With r²SCAN, we obtain for AgSn4 [P4/nbm, #125] a small-sphere absorption in water over the 400–700 nm range of 9.7 μm²/μm³ and a small-sphere absorption in water over the 700–1350 nm range of 2.1 μm²/μm³.
With r²SCAN, we obtain for GeMg2Rh4Sn [P4/mmm, #123] a small-sphere absorption in water over the 400–700 nm range of 17 μm²/μm³ and a small-sphere absorption in water over the 700–1350 nm range of 6.9 μm²/μm³.
With r²SCAN, we obtain for InPt3Sr2Zn4 [P-4m2, #115] a small-sphere absorption in water over the 400–700 nm range of 22 μm²/μm³ and a small-sphere absorption in water over the 700–1350 nm range of 5.3 μm²/μm³.
With r²SCAN, we obtain for Co2LaSi [P6_3/mmc, #194] a small-sphere absorption in water over the 400–700 nm range of 20 μm²/μm³ and a small-sphere absorption in water over the 700–1350 nm range of 6.4 μm²/μm³.
With r²SCAN, we obtain for GaRh3 [Pmmn, #59] a small-sphere absorption in water over the 400–700 nm range of 11 μm²/μm³ and a small-sphere absorption in water over the 700–1350 nm range of 2.8 μm²/μm³.
Calculations on HfN4Ti2Zr [P2/m, #10] with r²SCAN yield a small-sphere absorption in water over the 400–700 nm range of 52 μm²/μm³ and a small-sphere absorption in water over the 700–1350 nm range of 1.6 μm²/μm³.
With r²SCAN, we obtain for Hf3Pd12Au [P4/mmm] a small-sphere absorption in water over the 400–700 nm range of 8.8 μm²/μm³ and a small-sphere absorption in water over the 700–1350 nm range of 3.9 μm²/μm³.
Calculations on I2Sc [P6_3mc, #186] with r²SCAN+rVV10 yield a small-sphere absorption in water over the 400–700 nm range of 1.7 μm²/μm³ and a small-sphere absorption in water over the 700–1350 nm range of 22 μm²/μm³.
Calculations on Au12Ca2Cu5 [R-3m, #166] with r²SCAN yield a small-sphere absorption in water over the 400–700 nm range of 27 μm²/μm³ and a small-sphere absorption in water over the 700–1350 nm range of 3.1 μm²/μm³.
Calculations on CoAsTe [Pmn21] with r²SCAN yield a small-sphere absorption in water over the 400–700 nm range of 7.5 μm²/μm³ and a small-sphere absorption in water over the 700–1350 nm range of 1.7 μm²/μm³.
With r²SCAN, we obtain for Al6Ba2CuPd [R-3m, #166] a small-sphere absorption in water over the 400–700 nm range of 14 μm²/μm³ and a small-sphere absorption in water over the 700–1350 nm range of 4.6 μm²/μm³.
Calculations on Hf4AlSnC2 [P-6m2] with r²SCAN yield a small-sphere absorption in water over the 400–700 nm range of 15 μm²/μm³ and a small-sphere absorption in water over the 700–1350 nm range of 5.7 μm²/μm³.